Pt2AuIn3Sn3 (No. 156) / r²SCAN+rVV10 / cell volume V (9 atoms): 201.8 Å³
V2Pd3 (No. 139) / MEAM (force field) / cell volume V (Z = 2): 144.4 Å³ / volume per atom: 14.45 Å³
Ho5In3 (No. 65) / PBEsol / cell volume V (Z = 2): 415.8 Å³ / volume per atom: 25.99 Å³
K2Au3S2I (No. 166) / r²SCAN / cell volume V (hexagonal axes): 730.6 Å³ / number of atoms in the cell: 24
CdSiTeO6 (No. 149) / SevenNet-l3i5 (machine-learned potential) / cell volume V: 107.1 Å³ / number of atoms in the cell: 9 / volume per atom: 11.91 Å³
Ag8Si (No. 139) / r²SCAN / cell volume V: 305.8 Å³ / number of atoms in the cell: 18
In2AlTe3 (No. 12) / rev-vdW-DF2 / cell volume V (24 atoms): 818.6 Å³ / volume per atom: 34.11 Å³
Mn2Ge (No. 194) / mBEEF (remark: doubtful) / cell volume V (Z = 2): 81.36 Å³
HfNb3 (P4/mmm) / r²SCAN / cell volume V (4 atoms): 75.61 Å³
La2ScFeO6 (No. 187) / PBEsol / cell volume V (10 atoms): 177.7 Å³
In5P3As2 (No. 119) / PBE / cell volume V: 552.9 Å³ / number of formula units Z: 2
AgAu3Ge (C2/c) / PBEsol / cell volume V: 341.7 Å³ / number of formula units Z: 4 / volume per atom: 17.08 Å³
Ba4CuInBi4 (No. 4) / r²SCAN / cell volume V: 2325 Å³ / number of formula units Z: 6
HfMoN2O2 (No. 12) / PBEsol / cell volume V: 327.3 Å³ / number of atoms in the cell: 24 / volume per atom: 13.64 Å³
beta-GeTe / r²SCAN / cell volume V (Z = 4): 213.4 Å³
cubic CuRh2O4 / PBEsol / cell volume V (56 atoms): 609.6 Å³
Cu2MgSiSe4 (Pmn21) / r²SCAN / cell volume V (Z = 2): 351.5 Å³
AgIn3As2Te2 (P-4m2) / PBEsol / cell volume V (Z = 1): 244.4 Å³ / volume per atom: 30.55 Å³
RbTl2Al3F12 (No. 166) / r²SCAN / cell volume V (hexagonal axes, Z = 3): 788.4 Å³ / volume per atom: 14.60 Å³
YZrHCl (No. 160) / PET-MAD-S 1.6 (machine-learned potential) / cell volume V (hexagonal axes, 12 atoms): 233.5 Å³
La2Hf2O7 (C2/m) / r²SCAN / cell volume V (22 atoms): 397.2 Å³
Co2Rh (No. 62) / r²SCAN / cell volume V: 144.8 Å³ / number of atoms in the cell: 12 / volume per atom: 12.07 Å³
Cu4MgNb2Te8 (No. 121) / r²SCAN / cell volume V (Z = 2): 898.5 Å³
TiNi3PtAl (No. 139) / r²SCAN / cell volume V: 296.9 Å³ / number of atoms in the cell: 24